Calculated properties

We ran r2SCAN+rVV10 on CoV2Te6 (C2/m) and found that its unsigned on-site spin magnetic moment (V, w/ SOC) is 1.63 Bohr magnetons.
We ran r2SCAN on BiCu2F6 (C2/m) and found that its unsigned on-site spin magnetic moment (Cu, w/ SOC) is 0.43 Bohr magnetons and its total spin moment M_spin with spin–orbit coupling (SOC) is 1.00 μB per formula unit.
We ran r2SCAN+rVV10 on Li2LaPaTe4 (P2/m) and found that its unsigned on-site spin magnetic moment (Pa, w/ SOC) is 1.31 Bohr magnetons.
We ran r2SCAN on FePt3 (Pmmm) and found that its unsigned on-site spin magnetic moment (Fe, w/ SOC) is 3.42 Bohr magnetons and its total spin moment M_spin with spin–orbit coupling (SOC) is 4.19 μB per formula unit.
We ran r2SCAN on Rb2HgF5 (C2/c) and found that its unsigned on-site spin magnetic moment (Hg, w/ SOC) is 0.34 Bohr magnetons.
When Na3Zn2PtO6 (C2/m) is calculated with r2SCAN, the unsigned on-site spin magnetic moment (Pt, w/ SOC) is 0.21 Bohr magnetons and the total spin moment M_spin with spin–orbit coupling (SOC) is 0.78 μB per formula unit.
We ran r2SCAN on ScCoPtIn (F-43m) and found that its unsigned on-site spin magnetic moment (Co, w/ SOC) is 1.67 Bohr magnetons.
We ran r2SCAN+U on TlAcMn2O6 (Imm2) and found that its unsigned on-site spin magnetic moment (Mn, w/ SOC) is 3.37 Bohr magnetons and its total spin moment M_spin with spin–orbit coupling (SOC) is 7.59 μB per formula unit.
When PaFeH6 (R-3m) is calculated with r2SCAN, the unsigned on-site spin magnetic moment (Pa, w/ SOC) is 0.71 Bohr magnetons.
When MnAuSb2 (Pm) is calculated with r2SCAN, the unsigned on-site spin magnetic moment (Mn, w/ SOC) is 4.10 Bohr magnetons and the total spin moment M_spin with spin–orbit coupling (SOC) is 3.88 μB per formula unit.
We ran r2SCAN on CaBiRh2O6 (R3) and found that its unsigned on-site spin magnetic moment (Rh, w/ SOC) is 0.11 Bohr magnetons and its total spin moment M_spin with spin–orbit coupling (SOC) is 0.50 μB per formula unit.
We ran r2SCAN on Ni3Rh2Ir2 (C2/m) and found that its unsigned on-site spin magnetic moment (Rh, w/ SOC) is 0.30 Bohr magnetons, its unsigned on-site spin magnetic moment (Ir, w/ SOC) is 0.22 Bohr magnetons and its total spin moment M_spin with spin–orbit coupling (SOC) is 2.63 μB per formula unit.
When Ta4Fe3Ru (P4/mmm) is calculated with r2SCAN, the unsigned on-site spin magnetic moment (Ta, w/ SOC) is 0.21 Bohr magnetons and the total spin moment M_spin with spin–orbit coupling (SOC) is 3.81 μB per formula unit.
We ran r2SCAN on Yb2(C2O4)(HPO3)2·4H2O (P-1) and found that its unsigned on-site spin magnetic moment (Yb, w/ SOC) is 0.88 Bohr magnetons and its total spin moment M_spin with spin–orbit coupling (SOC) is 0.92 μB per formula unit.
We ran r2SCAN on Fe2Ni9Sn (P4/mmm) and found that its unsigned on-site spin magnetic moment (Fe, w/ SOC) is 3.22 Bohr magnetons and its total spin moment M_spin with spin–orbit coupling (SOC) is 11.52 μB per formula unit.
When UVSe3 (Pnma) is calculated with r2SCAN, the unsigned on-site spin magnetic moment (U, w/ SOC) is 2.10 Bohr magnetons, the unsigned on-site spin magnetic moment (V, w/ SOC) is 2.27 Bohr magnetons and the total spin moment M_spin with spin–orbit coupling (SOC) is 4.89 μB per formula unit.
When PbCe2Si2S8 (Cc) is calculated with r2SCAN, the unsigned on-site spin magnetic moment (Ce, w/ SOC) is 0.98 Bohr magnetons.
When CaAmV2O8 (I-4m2) is calculated with r2SCAN, the unsigned on-site spin magnetic moment (Am, w/ SOC) is 4.47 Bohr magnetons and the total spin moment M_spin with spin–orbit coupling (SOC) is 4.83 μB per formula unit.
We ran r2SCAN on Rh4Pt8In (C2/m) and found that its unsigned on-site spin magnetic moment (Pt, w/ SOC) is 0.26 Bohr magnetons and its total spin moment M_spin with spin–orbit coupling (SOC) is 5.08 μB per formula unit.
We ran r2SCAN on La2YbPdPt2Sn3 (Amm2) and found that its unsigned on-site spin magnetic moment (Yb, w/ SOC) is 0.20 Bohr magnetons.
We ran r2SCAN+U on AcFeSbO6 (P-31c) and found that its unsigned on-site spin magnetic moment (Fe, w/ SOC) is 3.40 Bohr magnetons and its total spin moment M_spin with spin–orbit coupling (SOC) is 4.00 μB per formula unit.
When CrSnS3 (P21/m) is calculated with r2SCAN+rVV10, the unsigned on-site spin magnetic moment (Cr, w/ SOC) is 2.80 Bohr magnetons.
When Sr2Mn2CmO7 (I4/mmm) is calculated with r2SCAN+U, the unsigned on-site spin magnetic moment (Mn, w/ SOC) is 3.05 Bohr magnetons, the magnitude of the Cm spin magnetic moment with spin-orbit coupling is 6.47 Bohr magnetons and the total spin moment M_spin with spin–orbit coupling (SOC) is 0.16 μB per formula unit.
When Li2CaUCl8 (P-1) is calculated with r2SCAN+U, the unsigned on-site spin magnetic moment (U, w/ SOC) is 1.76 Bohr magnetons and the total spin moment M_spin with spin–orbit coupling (SOC) is 1.89 μB per formula unit.